Simulation summary

With GGA-PBEsol, we obtain for cubic Sr2FeWO6 [Fm-3m, no. 225] a cell volume (Z = 4) of 493.4 Å³ and a volume per atom of 12.34 Å³.